We ran r2SCAN+rVV10 shifted to the HSE06 gap on C10H9N (space group P2_1/c) and found that its refractive index at 589 nm (along b) is 1.64, its refractive index at 589 nm (at 19° from a) is 1.92 and its refractive index at 589 nm (at 23° from c) is 2.24.
We ran r2SCAN shifted to the HSE06 gap on LaCmV2O8 (space group I-4m2) and found that its refractive index at 589 nm (across c) is 2.02 and its refractive index at 589 nm (along c) is 2.18.
When Cs2Pb3Br8 (space group C2/m) is calculated with r2SCAN shifted to the HSE06 gap + SOC, the refractive index at 589 nm (at 3° from a) is 2.01, the refractive index at 589 nm (nearly perpendicular to the ab plane) is 2.04 and the refractive index at 589 nm (along b) is 2.04.
We ran r2SCAN shifted to the HSE06 gap on Ba2ThHfO6 (space group I4/m) and found that its refractive index at 589 nm (across c) is 2.01 and its refractive index at 589 nm (along c) is 2.03.
We ran r2SCAN+rVV10 shifted to the HSE06 gap on ordered ZrBr1.5Cl0.5 (space group Pmn2_1) and found that its refractive index at 589 nm (along a) is 3.11, its refractive index at 589 nm (along b) is 3.29 and its refractive index at 589 nm (along c) is 2.37.
When Bi4Po2O9Br2 (space group P4mm) is calculated with r2SCAN+rVV10 shifted to the HSE06 gap, the refractive index at 589 nm (across c) is 2.57 and the refractive index at 589 nm (along c) is 2.42.
We ran r2SCAN+rVV10 shifted to the HSE06 gap on Rb3LaAc2S6 (space group C2/m) and found that its refractive index at 589 nm (at 33° from c) is 2.09, its refractive index at 589 nm (along b) is 2.20 and its refractive index at 589 nm (at 50° from a) is 2.20.
We ran r2SCAN shifted to the HSE06 gap on BiScV2O8 (space group P-3m1) and found that its refractive index at 589 nm (across c) is 2.15 and its refractive index at 589 nm (along c) is 2.23.
We ran r2SCAN shifted to the HSE06 gap on SrP3N6H (space group P21/c) and found that its refractive index at 589 nm (at 14° from c) is 1.93, its refractive index at 589 nm (along b) is 1.95 and its refractive index at 589 nm (at 26° from a) is 1.95.
When Gd2P3N7 (space group P-42_1m) is calculated with r2SCAN shifted to the HSE06 gap, the refractive index at 589 nm (across c) is 2.17 and the refractive index at 589 nm (along c) is 2.26.
When CsPbAsCl6 (space group P312) is calculated with r2SCAN+rVV10 shifted to the HSE06 gap, the refractive index at 589 nm (across c) is 1.97 and the refractive index at 589 nm (along c) is 1.94.
When LiAgCaBr4 (space group Imma) is calculated with r2SCAN+rVV10 shifted to the HSE06 gap, the refractive index at 589 nm (along a) is 1.86, the refractive index at 589 nm (along b) is 1.91 and the refractive index at 589 nm (along c) is 1.88.